At the r²SCAN level, Ti2CrCoPt2Al2 (space group P-4m2) shows a states at Fermi level with spin-orbit coupling of 0.36 per eV per atom and a cohesive energy with spin-orbit coupling of 5.11 eV/atom.
At the r²SCAN level, a neutral Al vacancy defect (VAl) in SrAl2Ge2 (strontium aluminum germanide) (space group P-3m1) (under aluminum-rich conditions) shows a unrelaxed formation energy of 2.45 eV.
At the r²SCAN+rVV10 level, Cs2Rb2ZnAs2 (space group R-3m) shows a rms displacement along one axis at 298 K (Cs) of 0.184 Å, a rms displacement along one axis at 298 K (Rb) of 0.204 Å, a rms displacement along one axis at 298 K (Zn) of 0.156 Å and a rms displacement along one axis at 298 K (As) of 0.175 Å.
According to r²SCAN, Ti5In2C3 (space group R-3m) has a nearest neighbours (Ti–C) of 2.08 Å and a nearest neighbours (Ti–In) of 3.02 Å.
According to r²SCAN+U, Cr2(PO4)3 (space group R-3) has a resistivity times mean free path along worst axis of 136 ×10⁻¹⁶ Ω m² and a spin polarisation of current of 100 %.
At the r²SCAN+U+rVV10 level, HgVBr3 (space group P-1) shows a plasma frequency of 0.62 eV, a rms Fermi velocity of 1.33 ×10⁵ m/s, a resistivity times mean free path of 214 ×10⁻¹⁶ Ω m², a lowest plasma frequency of 0.24 eV, a highest plasma frequency of 0.79 eV and a resistivity times mean free path along best axis of 134 ×10⁻¹⁶ Ω m².
At the r²SCAN level, Hf6AuGa (space group Pm-3) shows a permittivity at 633 nm (ε1) of -12 and a permittivity at 633 nm (ε2) of 30.
According to r²SCAN, ScRu6P4 (scandium ruthenium phosphide) (space group P-6m2) has a mean Bader basin volume (Sc) of 10.5 Å³, a mean Bader basin volume (Ru) of 14.4 Å³ and a mean Bader basin volume (P) of 13.3 Å³.